{"compound": "MnHfSb2O8", "space_group": "#65", "method": "r²SCAN+U", "isochoric heat capacity (50 K) [J/(mol K)]": 29, "isochoric heat capacity (100 K) [J/(mol K)]": 88, "isochoric heat capacity (200 K) [J/(mol K)]": 175, "isochoric heat capacity (298 K) [J/(mol K)]": 224, "isochoric heat capacity (600 K) [J/(mol K)]": 276, "isochoric heat capacity (1000 K) [J/(mol K)]": 290}
{"compound": "KGdS2", "space_group": "#166", "method": "r²SCAN+rVV10", "isochoric heat capacity (50 K) [J/(mol K)]": 27.6, "isochoric heat capacity (100 K) [J/(mol K)]": 62.4, "isochoric heat capacity (200 K) [J/(mol K)]": 87.2, "isochoric heat capacity (298 K) [J/(mol K)]": 93.6, "isochoric heat capacity (600 K) [J/(mol K)]": 98.4, "isochoric heat capacity (1000 K) [J/(mol K)]": 99.2}
{"compound": "LaPd2Ga2", "space_group": "P4/nmm", "method": "r2SCAN meta-GGA", "isochoric heat capacity (50 K) [J/(mol K)]": 56.0, "isochoric heat capacity (100 K) [J/(mol K)]": 95.0, "isochoric heat capacity (200 K) [J/(mol K)]": 115.5, "isochoric heat capacity (298 K) [J/(mol K)]": 120.5, "isochoric heat capacity (600 K) [J/(mol K)]": 123.5, "isochoric heat capacity (1000 K) [J/(mol K)]": 124.5}
{"compound": "SrB2S4", "space_group": "Cccm", "method": "r2SCAN meta-GGA", "isochoric heat capacity (50 K) [J/(mol K)]": 26.6, "isochoric heat capacity (100 K) [J/(mol K)]": 63.7, "isochoric heat capacity (200 K) [J/(mol K)]": 109.9, "isochoric heat capacity (298 K) [J/(mol K)]": 134.4, "isochoric heat capacity (600 K) [J/(mol K)]": 161.7, "isochoric heat capacity (1000 K) [J/(mol K)]": 169.4}
{"compound": "Ag2PdIrF8", "space_group": "#2", "method": "r2SCAN meta-GGA", "isochoric heat capacity (50 K) [J/(mol K)]": 86, "isochoric heat capacity (100 K) [J/(mol K)]": 154, "isochoric heat capacity (200 K) [J/(mol K)]": 224, "isochoric heat capacity (298 K) [J/(mol K)]": 257, "isochoric heat capacity (600 K) [J/(mol K)]": 287, "isochoric heat capacity (1000 K) [J/(mol K)]": 295}
{"compound": "RuSi4P4", "space_group": "#1", "method": "r2SCAN meta-GGA", "isochoric heat capacity (50 K) [J/(mol K)]": 15.3, "isochoric heat capacity (100 K) [J/(mol K)]": 63.9, "isochoric heat capacity (200 K) [J/(mol K)]": 143.1, "isochoric heat capacity (298 K) [J/(mol K)]": 180.0, "isochoric heat capacity (600 K) [J/(mol K)]": 211.5, "isochoric heat capacity (1000 K) [J/(mol K)]": 219.6}
{"compound": "VP2S6", "space_group": "P1", "method": "r²SCAN+rVV10", "isochoric heat capacity (50 K) [J/(mol K)]": 36.9, "isochoric heat capacity (100 K) [J/(mol K)]": 96.3, "isochoric heat capacity (200 K) [J/(mol K)]": 161.1, "isochoric heat capacity (298 K) [J/(mol K)]": 189.0, "isochoric heat capacity (600 K) [J/(mol K)]": 214.2, "isochoric heat capacity (1000 K) [J/(mol K)]": 220.5}
{"compound": "GdGaGe2O7", "space_group": "#14", "method": "r2SCAN meta-GGA", "isochoric heat capacity (50 K) [J/(mol K)]": 32, "isochoric heat capacity (100 K) [J/(mol K)]": 87, "isochoric heat capacity (200 K) [J/(mol K)]": 160, "isochoric heat capacity (298 K) [J/(mol K)]": 201, "isochoric heat capacity (600 K) [J/(mol K)]": 250, "isochoric heat capacity (1000 K) [J/(mol K)]": 265}